| Crystal | Symmetry | Functional | r2SCAN+rVV10 work of adhesion W$_{ad}$ with α-Al₂O₃(0001) [J m-2] | Interfacial energy γ$_{int}$ on a sapphire(0001) substrate calculated with r2SCAN+rVV10 [J m-2] | W$_{ad}$/W$_{coh}$ on α-Al2O3(0001) (r2SCAN+rVV10) |
|---|---|---|---|---|---|
| monoclinic CHf$_6$N$_5$ | C2/m, #12 | r²SCAN+rVV10 | 1.48 | 2.70 | 0.36 |